Calculated properties

monoclinic ordered SnS1.5Te0.5 (space group Pm) was studied in r2SCAN+D3(BJ), where its conventional cell volume (6 atoms) equals 155.7 Å³ and its volume per atom equals 25.95 Å³.
Within PBE+D4, monoclinic calcium cadmium bromide CaCdBr4 (space group P2/m) is found to have a unit cell volume of 183.1 Å³ and a number of atoms in the cell of 6.
Within r²SCAN, monoclinic K3Rh3TeSe5 (space group Cm) is found to have a unit cell volume of 569.5 Å³ and a number of formula units Z of 2.
cubic Rb3Bi was studied in GGA-PBEsol, where its conventional cell volume equals 706.9 Å³ and its number of formula units Z equals 4.
Within r2SCAN+rVV10, tetragonal Rb2SiBrF5 (space group P4/nmm) is found to have a unit cell volume (18 atoms) of 369.2 Å³.
cubic intermetallic IrRhZnGa (space group F-43m) was studied in vdW-DF-C09, where its cell volume V (16 atoms) equals 216.6 Å³.
Within r²SCAN, orthorhombic intermetallic Sc2AlGa (space group Amm2) is found to have a cell volume of 158.8 Å³ and a number of formula units Z of 2.
Within rigid-ion Morse (force field), trigonal ordered Mg0.5Zn0.5O (space group P-3m1) is found to have a unit-cell volume (12 atoms) of 111.4 Å³.
tetra-auricupride (AuCu) was studied in r²SCAN, where its unit cell volume (2 atoms) equals 29.52 Å³.
Within optB86b-vdW, tetragonal La10OSe14 (space group I4_1/acd) is found to have a volume of the conventional unit cell (200 atoms) of 5296 Å³ and a volume per atom of 26.48 Å³.
Within r²SCAN, orthorhombic niobium boride Nb4B (space group Pmmm) is found to have a unit cell volume of 307.2 Å³ and a number of formula units Z of 4.
Within vdW-DF-cx, monoclinic SiTeS (space group P2_1/c) is found to have a cell volume (Z = 4) of 338.5 Å³.
Within r²SCAN, tetragonal Li2NCl2 (space group I4/mmm) is found to have a unit cell volume of 344.8 Å³, a number of atoms in the cell of 20 and a volume per atom of 17.24 Å³.
Within r²SCAN, orthorhombic intermetallic YZrZn10 (space group Pmmm) is found to have a unit-cell volume of 191.4 Å³ and a number of atoms in the cell of 12.
Within r²SCAN, tetragonal NaBaHfBiO6 (space group P4_2/mmc) is found to have a volume of the conventional unit cell of 285.0 Å³ and a number of atoms in the cell of 20.
Within r²SCAN, tetragonal intermetallic Sc4MgAg5 (space group P4/mmm) is found to have a unit cell volume of 195.9 Å³ and a number of atoms in the cell of 10.